First-principles data

r2SCAN+rVV10 with HSE06 band edges predicts that a film of TiSi(210) (Pnma) on ZnWO4(010) (P2/c) (remark: this method failed a lab check: a barrier's change between two metals on one substrate) has an E_c − E_F at the interface of 0.33 eV and an E_F − E_v at the interface of 4.02 eV.
r²SCAN predicts that a (100)-oriented surface of Y3Au (space group Pnma) (top layer Y, then Au) has a work function φ of 3.20 eV.
r2SCAN+rVV10 predicts that Cs6AuH3Br2 (space group C2/m) has a 5p orbital population per Cs atom (occupied states) of 6.0, a normalized first moment of the occupied Cs 5p projected density of states about the VBM of -8.07 eV, a 5d orbital population per Au atom (occupied states) of 10, a normalized first moment of the occupied Au 5d projected density of states about the VBM of -1.81 eV, a 1s orbital population per H atom (occupied states) of 1.6 and a normalized first moment of the occupied H 1s projected density of states about the VBM of -0.19 eV.
r²SCAN gives MgIn4Sn4 (space group I4/mmm) a NN Mg–Sn separation of 3.20 Å and a NN In–Sn separation of 3.27 Å.
r2SCAN+U predicts that MgCoCr4O8 (space group I-4m2) (at T = 600 K) has a cubic anharmonic force as a percentage of the harmonic force at classical thermal displacements of 21, a four-phonon share of heat-carrying phonon scattering in per cent of 7 and a percent of lattice heat conduction due to interband phonon tunneling of 2.
r²SCAN predicts that KCr3S5 (space group C2/m) has an EFG tensor eigenvalue V_zz for K of -1.94 ×10²¹ V/m², an EFG asymmetry parameter η at the K site of 0.73, a magnitude of C_Q(K) of 2.82 MHz and a maximum potassium nuclear quadrupole resonance (NQR) frequency of 1.53 MHz.
DD-r2SCANH gives Rb4SeTe (space group P4/mmm) (on the lattice of K4SeTe) a computed band gap of 3.86 eV.
r2SCAN+rVV10 predicts that Fm-3m Ar(100) on I4/mmm XeF2(101) has an ideal work of separation of 0.120 J m-2, a minimum interfacial distance of 3.19 Å and an interfacial dipole of -0.0479 eV.
r2SCAN+rVV10 gives a Pd(110) (Fm-3m)/ThNiSn(110) (F-43m) junction a minimum interfacial distance of 2.57 Å and an interfacial dipole of 1.48 eV.
r2SCAN+rVV10 predicts that Cr3MoSe8 (space group Pm) has a shear modulus of 25.0 GPa, a tensile modulus of 62.3 GPa, a Poisson ratio of 0.24, a volumetric mass density of 6.04 g/cm³, an inverse volume compressibility of 32.9 GPa and an A^U of 3.4.
r2SCAN+U shifted to the HSE06 gap predicts that Zn2Fe3RhO8 (space group R-3m) has a computed offset of the absorption onset above the band gap of 0.02 eV, a threshold energy for direct absorption of 10 per micrometer of 2.99 eV, an α_dir(589 nm) of 0.00 per μm and a η_max of an ideal 0.5 μm thick solar cell (direct transitions only) of 11.6 %.
r²SCAN predicts that VNi2Ru (space group P4/mmm) has a V local moment of -0.30 μB, a Ni local moment of 0.42 μB and a Ru local moment of 0.30 μB.
r²SCAN predicts that Cu2Au8Zn3 (space group Cmmm) has a volume of 17.3 Å^3/atom.
r2SCAN+rVV10 predicts that C19H16N2O2S (space group P-1) has an E_hull of 213 meV/atom, a cohesive energy (E_coh) of 5.14 eV/atom and a volumetric mass density of 1.48 g/cm³.
r2SCAN+rVV10 predicts that a FeNi3(110) (Pm-3m)/PbS(110) (Fm-3m) junction has a minimum interfacial distance of 2.18 Å.
r²SCAN gives cesium diuranate (Cs2U2O7) (space group C2/m) a Fröhlich polaron coupling constant for holes of 6.37 and an average energy of the polar longitudinal-optic modes of 49 meV.
r²SCAN predicts that Zn3NF3 (space group Pm-3m) has an EFG tensor eigenvalue V_zz for Zn of -8.46 ×10²¹ V/m², an EFG asymmetry parameter η at the Zn site of 0.00, a magnitude of C_Q(Zn) of 25.0 MHz, a maximum zinc nuclear quadrupole resonance (NQR) frequency of 7.49 MHz, an EFG tensor eigenvalue V_zz for N of 0.00 ×10²¹ V/m² and an EFG tensor eigenvalue V_zz for F of -7.80 ×10²¹ V/m².
r²SCAN gives Hf(Sr) (site 1 of 2) in Sr3SbO6 (space group R-3) (1-in-12 replacement) a unit cell dimension a of 5.932 Å, a lattice constant c of 14.43 Å, a ⟨d⟩ from the doped site to its 6 NNs of 2.101 Å and a change in average atomic volume of -5.100 %.
HSE06 gives Cl(O)–N(O) in baddeleyite (zirconium oxide) (remark: at or just beyond a band edge in HSE06) a (-/2-) CTL above the VBM of 5.21 eV and a (-/2-) CTL below the CBM of 0.00 eV.
r2SCAN+rVV10 with HSE06 band edges gives a film of Ho(0001) (P6_3/mmc) on HgCdO2(100) (C2/m) (remark: this method failed a lab check: a barrier's change between two metals on one substrate; 4f levels left out) an E_c − E_F at the interface of -0.03 eV and an E_F − E_v at the interface of 1.88 eV.
r2SCAN+rVV10 predicts that Al2SnAs2 (space group I41md) has a volumetric mass density of 4.23 g/cm³, an energy above the convex hull of competing phases of 193 meV/atom, a cohesive energy (E_coh) of 3.71 eV/atom and a N(E_F) of 0.02 per eV per atom.
Boltzmann equation in r2SCAN+rVV10 predicts that Cu2CdSiSe4 (space group I-42m) (temperature: 300) has a direction-averaged lattice contribution to the thermal conductivity at 300 K from Boltzmann transport theory at the r2SCAN level of 3.24 W/m-K, a r2SCAN BTE phonon thermal conductivity κ_ph in the direction of poorest heat conduction at 300 K of 2.92 W/m-K, a ratio of κ_L in the most conductive direction to that in the least conductive at 300 K (Boltzmann transport, r²SCAN) of 1.16, a mean relative spectral width of the phonon modes at 300 K from Boltzmann transport theory at the r²SCAN level of 3.50 % and a r2SCAN BTE coherent share of κ_lat at 300 K of 4.00 %.
r²SCAN predicts that Sr2IO5 (space group C2) has a volume of 18.4 Å^3/atom.
r²SCAN predicts that RhPdGe2 (space group P2_1/m) has a Fermi-level density of states of 0.33 per eV per atom.
GGA-PBEsol predicts that TiTaP (space group Pmmn) (on the lattice of TiVP) has an electronic DOS in a window of about ±0.2 eV centered on the Fermi energy of 0.471 states/eV per atom, an intraband plasma frequency ω_p (isotropic average) of 4.851 eV and a direction-averaged ρλ of 11.61 10⁻¹⁶ Ω m².
GAM gives the (10-10) surface of Fr2HCl (space group R-3m) (8.2 Å film) a surface electron affinity of 1.33 eV.
r2SCAN+rVV10 predicts that tantalum ditelluride (TaTe2) (space group R-3m) has an Im ε_inter at ħω = 0.5 eV of 16, an Im ε_inter at ħω = 0.75 eV of 11, an Im ε_inter at ħω = 1 eV of 8.7, an Im ε_inter at ħω = 1.25 eV of 12, an Im ε_inter at ħω = 1.5 eV of 11 and an Im ε_inter at ħω = 2 eV of 5.6.
HSE06 gives a (010)-oriented surface of KNp(SO4)2 (space group P-1) (top layer O, then O and K, from the bulk band edges) a surface electron affinity of 1.74 eV.
r²SCAN predicts that CoNiZnAl (space group P4mm) (remark: The state that began with all its spins parallel has lost its moments, and lies 43 meV per spin above this order in r2SCAN, which is far less than parallel spins do in the model. So its spins don't follow the model, and none of these values can be relied on) has a MFA critical temperature T_c of 395 K and a spin wave (SW) bandwidth W_SW of 400 meV.
r²SCAN predicts that Ta3Mo2Pd (space group P4/mmm) has a reflectivity (450 nm) of 56 %, a reflectivity (550 nm) of 62 %, a reflectivity (633 nm) of 62 % and a reflectivity (650 nm) of 61 %.
HSE06 predicts that RbZn2NpCl8 (space group R-3) has a computed E_g^dir of 3.88 eV.
r²SCAN gives Y3Sc4Pd4 (space group Immm) a NN Sc–Pd separation of 2.68 Å and a NN Y–Pd separation of 3.08 Å.